DFT results

We ran r2SCAN+U on TiOF (titanium(III) oxyfluoride) (Pmn2₁) (remark: the magnetic order is undecided) and found that its net magnetic moment is 1.00 μB per formula unit.
When La₂Ge₂Bi (P4/mbm) is calculated with r2SCAN, the magnetic moment per formula unit is 0.00 μB.
We ran r2SCAN on Hf₂Ga₂N (P4/nmm) and found that its net moment per formula unit is 0.00 μB.
When K₃SbH₂ (P4mm) is calculated with r2SCAN+rVV10, the net magnetisation per formula unit is 0.00 μ_B.
When Ac₃MgIr (Pnma) is calculated with r2SCAN+rVV10, the magnetic moment per formula unit is 0.00 μB.
We ran PBE on anti-Ruddlesden-Popper Ca₄P₂O and found that its total spin moment per formula unit is 0.00 μB.
When Na4FeNi3O8 (C2/m) is calculated with PBE+U (remark: other calculations of this phase find no net moment), the magnetic moment is 8.0 μB per formula unit.
When CaCoSn (P4/nmm) is calculated with PBEsol (remark: other calculations of this phase find no net moment), the total magnetic moment is 0.55 μB per formula unit.
When NbVO₄ (Pbcn) is calculated with HSE06, the total magnetic moment is 1.00 μB/formula unit.
When Na2Ti2As2O (I4/mmm) is calculated with PBE (remark: in its own antiferromagnetic order), the magnetic moment per formula unit is 0.00 μB.
When GaNbO₃ (C2/m) is calculated with r2SCAN, the total magnetic moment per formula unit is 0.00 μB.
When Co₃Ga₂ (P4/mmm) is calculated with r2SCAN (remark: the magnetic order is undecided), the magnetic moment per formula unit is 2.44 μB.
When CoFe (Cmmm) is calculated with PBE, the net moment is 4.32 μB/formula unit.
We ran rev-vdW-DF2 on VSnSe₄ (C2/m) (remark: other calculations of this phase find no net moment) and found that its total magnetic moment is 0.65 μB per formula unit.
When Cu2GaAlS4 (I-4) is calculated with r2SCAN, the total magnetic moment is 0.00 μB/formula unit.
We ran r2SCAN+rVV10 on Li₃SrAlS₄ (P2₁/m) and found that its net magnetic moment is 0.00 μB/formula unit.